HSE06 hybrid DFT gives Be$_2$Ge$_3$O$_8$ [Pmn2$_1$, no. 31] a calculated E$_g$ (direct) of 4.28 eV.
HSE06 hybrid DFT gives UCr$_2$O$_6$ [P$\bar{3}$1m, no. 162] a calculated E$_g$ (direct) of 2.82 eV and a calculated fundamental gap including spin–orbit effects of 2.62 eV.
HSE06+D3 predicts that PtTiF7 [Ama2] has a calculated E$_g$ (direct) of 3.20 eV and a mass density of 5.01 g/cm3.
HSE06 hybrid DFT gives PdK$_3$F$_6$ [P2$_1$/c, no. 14] a calculated E$_g$ (direct) of 2.85 eV.
HSE06 hybrid DFT predicts that Ca$_5$O$_6$H$_2$ [P$\bar{3}$m1, no. 164] has a calculated E$_g$ (direct) of 5.76 eV.
GW (G0W0@r2SCAN) predicts that Tl2Hg2PdCl8 [C2/m] has a calculated E$_g$ (direct) of 3.68 eV, a renormalisation factor Z at the valence-band maximum of 0.75, a CBM quasiparticle weight Z of 0.77, a calculated fundamental gap including spin–orbit effects of 3.60 eV and a calculated lowest direct bandgap including spin-orbit interaction of 3.62 eV.
HSE06 hybrid DFT gives RaGe$_4$O$_9$ [P$\bar{6}$c2, no. 188] a calculated E$_g$ (direct) of 4.90 eV, a mass density of 5.43 g/cm3 and a decomposition energy ΔE$_d$ (compound minus competing phases) of 11 meV/atom.
GW (G0W0@r2SCAN) predicts that CdI2-type nickel dioxide has a calculated E$_g$ (direct) of 2.12 eV, a renormalisation factor Z at the valence-band maximum of 0.66 and a CBM quasiparticle weight Z of 0.67.
HSE06 hybrid DFT predicts that ordered In$_{0.75}$Al$_{0.25}$Sb [I$\bar{4}$2m, no. 121] has a calculated E$_g$ (direct) of 0.83 eV, a calculated fundamental gap including spin–orbit effects of 0.59 eV and a calculated lowest direct bandgap including spin-orbit interaction of 0.59 eV.
HSE06 hybrid DFT gives InNpI6 [C2] a calculated E$_g$ (direct) of 2.06 eV.
HSE06 hybrid DFT gives Fe$_2$P$_2$O$_7$Cl$_2$ [C2, no. 5] a calculated E$_g$ (direct) of 3.71 eV, a mass density of 2.38 g/cm3 and a decomposition energy ΔE$_d$ (compound minus competing phases) of 3 meV/atom.
HSE06 hybrid DFT predicts that CeAgP4O12 [P21/c] has a calculated E$_g$ (direct) of 4.31 eV.